formula	symmetry	case	method	remark	result
MnAu3	P4/mmm	-	DFT-r2SCAN	-	largest spin moment within a sphere 4.25 μB
N$_{40}$O$_{20}$Si$_{40}$ glass	-	chlorine atom occupying a nitrogen site	DFT-HSE06	this method failed its lab check in oxides; a learned potential made the glass	standard deviation over sites of the transition level above valence band (0/-1) 0.33 eV; standard deviation over sites of the transition level above valence band (+2/0) 0.23 eV